Computed values

r2SCAN with HSE06 band edges gives a Li vacancy in beta-Li3O4Ta (8f site at (0.19, 0.12, 0.89), most favorable growth conditions for the defect) a formation energy at the VBM for charge state +1 of 1.69 eV, a formation energy at the VBM for charge state 0 of 2.04 eV and a formation energy at the VBM for charge state -1 of 3.34 eV.

r2SCAN+rVV10 predicts that Y(0001) on V2C(111) (ζ-Fe2N structure) has an ideal work of separation (W_sep) of 3.18 J m⁻², an interfacial work of adhesion (bounded above by 2γ of the metal) of 2.42 J m⁻², a contact angle (CA) of 0 deg and an equilibrium interfacial distance d_0 of 1.48 Å.

r2SCAN meta-GGA gives CeScSi-type GeTbTi (nonmagnetic calculation) a formation enthalpy of -0.7 eV per atom.

r2SCAN+rVV10 gives C5H8O7P2S2 (C2/c) a conduction-band density-of-states effective mass of 13 m_e, an effective conduction band density of states (300 K) of 1.1e+21 cm^-3, an energy separation between the two lowest conduction bands of 0.03 eV, a hole effective mass of 3.2 m_e, a hole density-of-states effective mass of 3.4 m_e and an effective valence band density of states (300 K) of 1.6e+20 cm^-3.

r2SCAN meta-GGA predicts that the (100) facet of intermetallic LaYBi (P4/nmm) (11.5 Å slab) has an average DOS within approximately ±0.2 eV of the Fermi level of 1.169 states/eV per atom.

PBE0 predicts that a Hf–O defect pair (Hf_Si–O_N) in β-N4Si3 (remark: the host may rearrange around Hf_Si–O_N(-1); the host may rearrange around O_N(-1)) has a complex binding energy (Hf_Si (q = 0) + O_N (q = -1) -> (Hf_Si–O_N) (q = -1), positive = bound) of 1.01 eV.

DFT (PBEsol) predicts that Ba2GaNbO6 (Fm-3m) (+3% biaxial strain in the (111) plane) has an E(ε) − E(0) of 23.93 meV/atom and an average in-plane stress (tensile positive) of 9.440 GPa.

HSE06 hybrid DFT gives a substitutional Pr impurity at the Ba site in BaO8P2Si (C2/m) (remark: 4f levels left out) a (1+/0) charge transition level above the VBM of 5.39 eV, a (1+/0) charge transition level below the CBM of 2.00 eV, a (0/1-) charge transition level above the VBM of 6.26 eV, a (0/1-) charge transition level below the CBM of 1.14 eV, a (1-/2-) charge transition level above the VBM of 6.64 eV and a (1-/2-) charge transition level below the CBM of 0.75 eV.

r2SCAN with HSE06 band edges gives interstitial W in ZnWN2 (P63/mmc) (remark: further charges may be stable) an emission FWHM at 300 K for hole capture in charge state +1 of 0.26 eV.

r2SCAN shifted to the HSE06 gap gives cesium strontium iridium oxide (Cs2Sr2IrO6) (C2/m) a theoretical absorption onset relative to the band gap of 0.10 eV, a photon energy at which the direct absorption coefficient reaches 10 μm⁻¹ of 2.53 eV, a direct-transition absorption coefficient α(589 nm) of 0.00 per μm and a theoretical maximum power conversion efficiency of a 0.5 μm thick solar cell from direct absorption of 9.8 %.

r2SCAN+rVV10 predicts that Al(100) [Fm-3m] deposited on CuScO2(11-20) [P63/mmc] has a shortest film–substrate distance of 1.79 Å and an interface dipole Δ of 1.73 eV.

r2SCAN meta-GGA gives Mo2S2Sb (P21/m) (remark: metallic, and in good metals electrons carry most of the heat) a ratio of bulk to shear moduli (K/G) of 1.60, a longitudinal sound velocity v_L of 4.90 km s⁻¹, a S-wave velocity V_S of 2.86 km s⁻¹, a Debye-averaged speed of sound of 3.17 km s⁻¹, a θ_D of 353 K and a κ_ph,min of 0.82 W m-1 K-1.

r2SCAN meta-GGA gives silver tantalum oxide (AgTa2O6) (P4/mmm) a resistivity × MFP, worst axis of 115 ×10⁻¹⁶ Ω m² and a transport spin polarisation of -100 %.

r2SCAN meta-GGA predicts that intermetallic FeNiPt2 (P4/mmm) has a Fermi-level density of states of 0.54 per eV per atom.

HSE06 hybrid DFT gives sodium lithium lanthanum chloride (Na2LiLaCl6) (R3) a theoretical band gap of 6.6 eV.

HSE06 hybrid DFT predicts that FrNiCoF6 (Imma) has a largest unsigned sphere-projected magnetic moment among cobalt sites of 3.20 μ_B, a largest unsigned sphere-projected magnetic moment among nickel sites of 1.74 μ_B and a largest unsigned sphere-projected magnetic moment among fluorine sites of 0.14 μ_B.

r2SCAN meta-GGA predicts that BaMgO8S2 (R-3) (ε_biax = -1.2% in the (10-10) plane) has an a-axis lattice constant of 4.917 Å, a cell parameter along the c axis of 21.70 Å, a density ρ of 3.918 g/cm^3, an average nearest-neighbor distance ⟨d_NN⟩ of 1.641 Å, a shortest center-to-vertex distance in the Ba coordination polyhedron of 2.850 Å and a longest Ba–X distance (X = first-shell neighbor) of 3.026 Å.

r2SCAN meta-GGA gives CsCl-type IrTm (nonmagnetic calculation) a shear modulus of 41.3 GPa and a Young's modulus E of 114 GPa.

r2SCAN meta-GGA predicts that CaLa2PtO6 (P21/c) (at 600 K) has a median mean free path of heat carriers of 14 nm, a median phonon group velocity (heat-carrying modes) of 2.7 km s⁻¹ and a median phonon scattering time for heat-carrying modes of 4.5 ps.

r2SCAN meta-GGA predicts that the (100) facet of C3FNSi4 (Pnma) has a surface IP of 7.4 eV.

r2SCAN+DMFT at 600 K gives strontium iron oxide (Sr2FeO4) (I4/mmm) a percentage of magnetic-ion-derived states at the poorer edge of the DMFT gap E_g, reported as 0 if E_g is zero or set by a wide band of 78 %.

r2SCAN+rVV10 gives C13H7ClN2O2 (P-1) an E(VB) − E(VB−1) of 0.24 eV.

HSE06+D3 predicts that C9H9NO2 (P-1) (-1.2% biaxial strain in the (001) plane) has a longest N–X distance (X = first-shell neighbor) of 1.024 Å and a relative change in the (001) interplanar spacing of 1.676 %.

HSE06 + SOC predicts that electrons in hexagonal BaTiO3 (P63/mmc) has a Seebeck coefficient S at T = 600 K and doping concentration 1e+18 cm⁻³ of -550 μV K⁻¹, a Seebeck coefficient S at T = 600 K and doping concentration 1e+19 cm⁻³ of -354 μV K⁻¹, a Seebeck coefficient S at T = 600 K and doping concentration 1e+20 cm⁻³ of -180 μV K⁻¹ and a Seebeck coefficient S at T = 600 K and doping concentration 1e+21 cm⁻³ of -122 μV K⁻¹.